Simulation summary

formula, space group, method, remark, result
monoclinic C6H5FN2O4, Pc, r2SCAN+rVV10, -, volume of the conventional unit cell (36 atoms) 386.3 Å³
Mn2InSbO6, P-1, r2SCAN+U, -, unit cell volume 251.0 Å³; number of atoms in the cell 20
vanadomalayaite (CaVSiO5), -, r2SCAN+U, -, unit cell volume 359.4 Å³; number of atoms in the cell 32
orthorhombic Al4Co4Ni4CuAg3, Immm, HSE06, doubtful: it relaxed to a cell whose proportions differ from the given one's by over 8%, unit cell volume (Z = 2) 421.7 Å³
L10 NiZn, -, r2SCAN, -, volume of the unit cell 23.12 Å³; number of formula units Z 1; volume per atom 11.56 Å³
orthorhombic CsLiTe, Pnma, PET-OMat-S (machine-learned potential), -, volume of the unit cell 492.7 Å³; number of atoms in the cell 12; volume per atom 41.06 Å³
tetragonal AlNbO4, P-4m2, WC, -, cell volume V 58.77 Å³; number of atoms in the cell 6; volume per atom 9.794 Å³
Al2PAs, R3m, r2SCAN, -, volume of the conventional unit cell (hexagonal axes) 259.7 Å³; number of formula units Z 3
cubic In3Ga, Pm-3m, r2SCAN, -, unit cell volume 96.32 Å³; number of formula units Z 1; volume per atom 24.08 Å³
cubic Al4PN3, P-43m, RPBE, -, conventional cell volume 104.2 Å³; number of formula units Z 1; volume per atom 13.03 Å³
rhombohedral Sr2ThP2, R-3m, PBE, -, cell volume (hexagonal axes) 499.8 Å³; number of formula units Z 3
monoclinic Mg4PAsI2, P2/m, HISS+SOC, -, volume of the conventional unit cell 193.7 Å³; number of formula units Z 1
orthorhombic Al6S2OSe6, Imm2, r2SCAN, -, unit-cell volume (30 atoms) 718.0 Å³; volume per atom 23.93 Å³
orthorhombic NaLiCo2O4, Pmm2, PBEsol, -, unit cell volume 75.48 Å³; number of atoms in the cell 8
tetragonal V2MoAu, P4/nmm, r2SCAN-L, -, unit cell volume 120.7 Å³; number of atoms in the cell 8; volume per atom 15.09 Å³
orthorhombic Ca8MgZn5, Amm2, PBEsol, -, unit-cell volume 765.5 Å³; number of formula units Z 2